Simulation summary

Formula	Space group	Method	Remark	Result
LiMgP	P-43m	r2SCANh	-	unit cell volume (Z = 4) 218.0 Å³
Rb2NaLiCa4I12	C2/m	r2SCAN+rVV10	-	unit cell volume (80 atoms) 3370 Å³
orthorhombic KCNS	-	SevenNet-0 (machine-learned potential)	-	unit cell volume 355.9 Å³; number of atoms in the cell 16; volume per atom 22.25 Å³
Ba2La2Se5	Cmcm	DFT-r2SCAN	-	unit cell volume 1228 Å³; number of atoms in the cell 36
Bi4CdZnSr4	Cm, no. 8	MACE-MPA-0 (machine-learned potential)	-	unit cell volume 696.1 Å³; number of formula units Z 2
Zn3Mg3TeSe5	P31m, no. 157	AM05	-	unit cell volume (12 atoms) 306.7 Å³
ZrSn3SSe7	Cm, no. 8	r2SCAN+rVV10	-	unit cell volume 623.1 Å³; number of atoms in the cell 24
SnAgFrCl2F4	C2, no. 5	DFT-HSE06	-	unit cell volume 480.5 Å³; number of atoms in the cell 18
cattierite (cobalt disulfide)	-	BLYP	-	unit cell volume 181.4 Å³; number of formula units Z 4
Na3AlBr6	Cmc21	r2SCAN+rVV10	-	unit cell volume (40 atoms) 1204 Å³; volume per atom 30.10 Å³
AlSn3C3N	Pm	DFT-PBEsol	-	unit cell volume 117.3 Å³; number of atoms in the cell 8
MgSiN2	R3m	DFT-r2SCAN	-	unit cell volume (hexagonal axes, 12 atoms) 129.5 Å³; volume per atom 10.79 Å³
Ni4ZrHf2Sb4	I-42m, no. 121	DFT-HSE06	-	unit cell volume 434.8 Å³; number of formula units Z 2; volume per atom 19.76 Å³
SnSF2	P4/mmm	DFT-r2SCAN	doubtful	unit cell volume (4 atoms) 82.39 Å³
Zr4P	Pm-3m, no. 221	DFT-HSE06	-	unit cell volume (Z = 1) 117.3 Å³
SnTi3Ca4Si4O20	P-1, no. 2	DFT-HSE06	-	unit cell volume (32 atoms) 374.7 Å³; volume per atom 11.71 Å³